First-principles data

crystal & space group & system & method & remark & result \\
\hline
Mg3Pt2 & C2/m, monoclinic & - & DFT-r2SCAN & - & interband ε2 (3 eV) 7.5; interband ε2 (5 eV) 4.7 \\
GaAl3PAs3 & Cm, monoclinic & ε_biax = -1.5% in the (010) plane, all other strains zero & DFT-PBEsol & without LO-TO splitting & highest zone-center phonon frequency 431 cm⁻¹ \\
Ba3Sr2Ca3 & Immm, orthorhombic & - & DFT-r2SCAN & - & hydrostatic bulk modulus 11.8 GPa \\
GeSi2H & P-3m1, trigonal & - & r2SCAN+rVV10 & - & electron density of states mass 2.0 m_e; effective density of conduction states at 300 K 7.2e+19 per cm³; distance to the next conduction band 0.18 eV; hole mass 0.44 m_e; hole density of states mass 1.4 m_e; effective density of valence states at 300 K 4e+19 per cm³ \\
indium tantalate & Pbcn, orthorhombic & - & DFT-r2SCAN & - & distance to the next valence band 0.00 eV \\
Yb3Ni13B2 & P6/mmm, hexagonal & - & DFT-r2SCAN & - & magnetisation 0.23 T; spin polarisation at Fermi level -74 % \\
In3Ga2Sn3 & P-1, triclinic & - & DFT-r2SCAN & - & states at the Fermi level per eV per atom of its element (In 5s) 0.12; states at the Fermi level per eV per atom of its element (In 5p) 0.27; states at the Fermi level per eV per atom of its element (Ga 4s) 0.081; states at the Fermi level per eV per atom of its element (Ga 4p) 0.24; states at the Fermi level per eV per atom of its element (Sn 5s) 0.067; states at the Fermi level per eV per atom of its element (Sn 5p) 0.41 \\
LiSrSb & Pnma, orthorhombic & - & r2SCAN+rVV10 & - & field gradient Vzz (Li) 0.045 ×10²¹ V/m²; field gradient's asymmetry (Li) 0.66; quadrupole coupling size (Li) 0.043 MHz; highest NQR line (Li) 0.023 MHz; field gradient Vzz (Sr) 1.89 ×10²¹ V/m²; field gradient's asymmetry (Sr) 0.26 \\
Pd4Se(001) on a MgGeAs2(001) substrate & - & - & r2SCAN+rVV10 & this method failed a lab check: work of separation & work of separation 2.85 J/m² \\
La3NiPt2Sn3 & P-62m, hexagonal & - & DFT-r2SCAN & - & permittivity at 633 nm (ε1) 0.88; permittivity at 633 nm (ε2) 20 \\
Ti4PAsBiSb & P2/m & - & vdW-DF3-opt1 & - & theoretical band gap 0.00 eV \\
ScSn2 on BP(001) & - & - & DFT-r2SCAN & - & interface energy 0.55 J/m² \\
PN4H8I & P4/nbm, tetragonal & - & r2SCAN with spin–orbit coupling & - & valence spin splitting 0.00 meV; valence spin splitting coefficient α 0.00 eV Å; conduction spin splitting 0.00 meV; conduction spin splitting coefficient α 0.00 eV Å \\
Mg2CdBr6·12H2O & R-3, rhombohedral & - & r2SCAN+rVV10 & - & shear modulus 4.4 GPa; Young's modulus 12.0 GPa; Poisson ratio 0.36; density 2.65 g/cm³; hydrostatic bulk modulus 11.0 GPa; universal anisotropy index 2.1 \\
SrVS3 & Pm-3m, cubic & in the SrSiS3 lattice & PBEsol+SOC & - & density of states within about 0.2 eV of the Fermi level 0.589 states/eV per atom; largest spin moment on one atom 0.130 μB; largest orbital moment on one atom, in size 0.006 μB \\
antimony telluride & I4_1md, tetragonal & in the In2Te3 lattice & DFT-r2SCAN & - & lowest optical phonon at the zone centre (negative if imaginary) -66.18 cm⁻¹ \\
Ca2NiWO6 & C2/m, monoclinic & - & r2SCAN+U shifted to the HSE06 gap & - & refractive index at 589 nm (along b) 2.19; refractive index at 589 nm (at 25° from c) 2.21; refractive index at 589 nm (at 61° from a) 2.22 \\
Ca2Ni4GaSi3 & P-4m2 & - & DFT-r2SCAN & metallic, and in good metals electrons carry most of the heat & bulk over shear modulus 2.33; longitudinal sound speed 5.99 km/s; transverse sound speed 3.13 km/s; mean sound speed 3.50 km/s; Debye temperature 420 K; minimum lattice thermal conductivity 1.1 W/(m K) \\
NaTl-type LiCd & - & - & DFT-r2SCAN & - & unscreened plasma energy of free electrons 7.46 eV; lowest plasmon 2.68 eV; width of clear window above plasmon 0.00 eV; plasmonic quality −ε1/ε2 at 633 nm 5.1; sunlight absorbed by an opaque piece 19 %; daylight through a 10 nm film 69 % \\
TiIrCuGa & F-43m, cubic & - & DFT-r2SCAN & - & wavelength (dip in reflectance) 400 nm; reflectance (dip in reflectance) 42 % \\
Mg3Ga2O6 & R3m, rhombohedral & - & GW (G0W0@HSE06) & - & theoretical band gap 5.06 eV \\
magnesium telluride & R-3m, rhombohedral & nanosheet, thickness of 3 layers & HSE06+D3 & - & cleavage energy 0.17 J/m² \\
CoV3S8 & P6_3mc, hexagonal & - & DFT-r2SCAN & - & site moments (V) 0.82 μB \\
ScSnSbTe4 & R3m, rhombohedral & -2% axial strain in the [0001] direction & rVV10 & without LO-TO splitting & highest zone-center phonon frequency 209 cm⁻¹ \\